GGA-PBEsol predicts that Al₃Ga₂P₅ in Imm2 has a cell volume (20 atoms) of 406.6 Å³.
PET-MAD-S 1.6+D3(BJ) (machine-learned potential) predicts that ZnMgSe₂ in P3m1 has a cell volume V (4 atoms) of 96.46 Å³ and a volume per atom of 24.11 Å³.